Simulation summary

formula & space group & method & result \\
\hline
Ta$_4$C$_2$N & #166 & DFT-PBEsol & volume of the conventional unit cell (hexagonal axes, Z = 3) 252.6 Å³; volume per atom 12.03 Å³ \\
CaZnSn & #186 & DFT-PBE & volume of the conventional unit cell 144.8 Å³; number of atoms in the cell 6 \\
PtNi$_3$ & #65 & MACE-MPA-0 (machine-learned potential) & volume of the conventional unit cell 98.45 Å³; number of formula units Z 2; volume per atom 12.31 Å³ \\
Rb2PtHg & Fm-3m & DFT-r2SCAN & volume of the conventional unit cell 531.4 Å³; number of formula units Z 4 \\
InAlN$_2$ & #31 & vdW-DF3-opt2 & volume of the conventional unit cell 103.7 Å³; number of formula units Z 2 \\
HoAu$_3$ & #59 & PET-OMat (a learned potential that was trained on PBE), at its own relaxed structure and not DFT's & volume of the conventional unit cell 159.4 Å³; number of atoms in the cell 8; volume per atom 19.93 Å³ \\
Dy$_2$Cr$_2$Fe$_{12}$Al$_3$ & #166 & DFT-r2SCAN & volume of the conventional unit cell (hexagonal axes, 57 atoms) 794.6 Å³ \\
tetragonal ScTaIr2 & P4/mmm & DFT-r2SCAN & volume of the conventional unit cell 65.12 Å³; number of atoms in the cell 4; volume per atom 16.28 Å³ \\